Calculated properties

Formula, Symmetry, Method, Result
TiV2C2, R-3m, DFT (PBEsol), "unit-cell volume (hexagonal axes, Z = 3) 155.3 Å³"
V6GaRh, Pm-3, DFT (r2SCAN), unit-cell volume 107.3 Å³; number of atoms in the cell 8
ordered AlP0.5As0.5, P-4m2, DFT (r2SCAN), unit-cell volume 173.1 Å³; number of atoms in the cell 8; volume per atom 21.64 Å³
TaWRu4, Cmmm, HSE12s, unit-cell volume 179.0 Å³; number of formula units Z 2
Co2Ni2Ga3Hg, Fmmm, DFT (r2SCAN), unit-cell volume (Z = 4) 412.7 Å³
Y2NiGa7, P4mm, DFT (r2SCAN), unit-cell volume (Z = 1) 181.4 Å³
LiCaAu, F-43m, DFT (r2SCAN), unit-cell volume 309.8 Å³; number of formula units Z 4
AuSn2Bi3, Cc, HISS, unit-cell volume (Z = 4) 873.3 Å³
Tl2GeF6, P-3m1, r²SCAN+rVV10, unit-cell volume (Z = 1) 137.7 Å³
Hf5Ge3B, P63/mcm, DFT (r2SCAN), unit-cell volume (Z = 2) 310.3 Å³
Lu2O2Se, P-3m1, DFT (PBEsol), unit-cell volume 79.40 Å³; number of atoms in the cell 5; volume per atom 15.88 Å³
ZrN, P6_3/mmc, AM05, unit-cell volume 46.98 Å³; number of atoms in the cell 4; volume per atom 11.75 Å³
RbAgF2, I4/mcm, DFT (r2SCAN), unit-cell volume (16 atoms) 300.6 Å³; volume per atom 18.79 Å³
SrSbO3, R3, PBEsol+D3(BJ), unit-cell volume (hexagonal axes) 457.3 Å³; number of atoms in the cell 30
Hg4SeTe3, Pmm2, DFT (r2SCAN), unit-cell volume 271.6 Å³; number of atoms in the cell 8
InBi, P-6m2, MACE-MPA-0 (machine-learned potential), unit-cell volume (2 atoms) 60.93 Å³; volume per atom 30.47 Å³